First-principles data

HN2P [P2_12_12_1]; r2SCAN meta-GGA; vibrational frequency with the highest IR intensity 1173 cm-1; IR intensity of the most intense mode 1033 km/mol; infrared intensity sum 4413 km/mol; highest LO frequency of the IR-active modes 3444 cm-1
alpha-CdCrO4; r2SCAN meta-GGA; vibrational frequency with the highest IR intensity 822 cm-1; IR intensity of the most intense mode 1522 km/mol; infrared intensity sum 3873 km/mol; highest LO frequency of the IR-active modes 1017 cm-1
LiBeN [P21/c]; r2SCAN meta-GGA; vibrational frequency with the highest IR intensity 921 cm-1; IR intensity of the most intense mode 932 km/mol; infrared intensity sum 2540 km/mol; highest LO frequency of the IR-active modes 1148 cm-1